First-principles data

BaCo2Al9 [P6/mmm]; r2SCAN; average volume per atom 18 Å³/atom
PdAu14In intermetallic [Amm2]; r2SCAN; average volume per atom 18 Å³/atom
K2LiScI2Br4 [I4/m], -1.5% biaxial strain in the (110) plane; r2SCAN+rVV10; average volume per atom 31 Å³/atom
LaYH2I4 [P-6m2]; r2SCAN+rVV10; average volume per atom 28 Å³/atom
Pb6CdSnSe8 [P2/m], -1% uniaxial strain along [100]; PET-OMAD-S (machine-learned potential); average volume per atom 27 Å³/atom
Al4W2Mo3 intermetallic [P-3m1]; SOGGA; average volume per atom 15 Å³/atom
PbxRh1−xSe (x = 0.633) [Fm-3m], random solid solution; r2SCAN+rVV10 (remark: The cell didn't keep the structure that is given, since its atoms moved up to 1.2 Å from their sites and it was strained by 4%, so its values are those of a distorted form); average volume per atom 24 Å³/atom
Tl2HgThBr6 [R3]; r2SCAN+rVV10; average volume per atom 41 Å³/atom